With r²SCAN, we obtain for orthorhombic MnW2TaB4 (Pmm2) an energy above hull of 27 meV/atom, a cohesive energy of 7.01 eV/atom, a states at Fermi level of 0.29 per eV per atom, an unenhanced Sommerfeld coefficient of 5.44 mJ/(mol K²), a density of 13.17 g/cm³ and a formation energy with spin-orbit coupling of -0.511 eV/atom.
Calculations on triclinic Am2Cs3Cl8 (P-1) with r2SCAN+rVV10 yield an energy above hull of 35 meV/atom, a cohesive energy of 3.82 eV/atom, a states at Fermi level of 0.57 per eV per atom, an unenhanced Sommerfeld coefficient of 17.4 mJ/(mol K²), a density of 4.27 g/cm³ and a formation energy with spin-orbit coupling of -2.425 eV/atom.
Calculations on CrZn5 (Cmmm) with r²SCAN yield an energy above hull of 53 meV/atom, a cohesive energy of 1.81 eV/atom, a states at Fermi level of 0.32 per eV per atom, an unenhanced Sommerfeld coefficient of 4.50 mJ/(mol K²) and a density of 7.40 g/cm³.
Calculations on Y2RhAl3 (P63/mmc) with r²SCAN yield an energy above hull of 0.0 meV/atom, a cohesive energy of 4.86 eV/atom, a states at Fermi level of 0.54 per eV per atom, an unenhanced Sommerfeld coefficient of 7.62 mJ/(mol K²) and a density of 5.21 g/cm³.